First-principles data

Q: What does DFT (PBEsol) give for MgV$_{2}$O$_{4}$ in Imma, #74 (remark: other calculations of this phase find no net moment)?
A: The magnetic moment is 3.99 μB per formula unit.

Task: estimate the PBEsol+SOC result for Gd$_{3}$ScO in Pm$\bar{3}$m, #221 (remark: not the ground state).
Answer: magnetic moment 21.44 μB per formula unit

Task: estimate the DFT (r2SCAN) result for GdCu$_{2}$Ge$_{2}$ in I4/mmm, #139 (remark: other calculations of this phase find no net moment).
Answer: magnetic moment 7.05 μB per formula unit

Task: estimate the r2SCAN+rVV10 result for Cs$_{2}$RbUSe$_{4}$ in P2/m, #10.
Answer: magnetic moment 0.00 μB per formula unit

Task: estimate the DFT (r2SCAN) result for Ba$_{2}$Ta$_{2}$O$_{7}$ in Imma, #74.
Answer: magnetic moment 0.00 μB per formula unit

Q: What does DFT (r2SCAN) give for BaMn$_{2}$O$_{3}$ in Immm, #71?
A: The magnetic moment is 0.00 μB per formula unit.

Task: estimate the r2SCAN+rVV10 result for PuBr4 in C2/m.
Answer: magnetic moment 4.0 μB per formula unit

Task: estimate the DFT (r2SCAN) result for La4Cu3Bi8 in P-4m2.
Answer: magnetic moment 0.00 μB per formula unit

Q: What does DFT (r2SCAN) give for CuPt$_{2}$ScO$_{6}$ in P2, #3?
A: The magnetic moment is 0.00 μB per formula unit.

Task: estimate the DFT (PBEsol) result for RbHf3N4 in P63mc.
Answer: magnetic moment 0.00 μB per formula unit

Q: What does r2SCAN+U give for Co2V2O7 in C2/m?
A: The magnetic moment is 0.00 μB per formula unit.

Task: estimate the DFT (PBE) result for Co3NiCu in R3m (remark: another spin order may be lower).
Answer: magnetic moment 5.47 μB per formula unit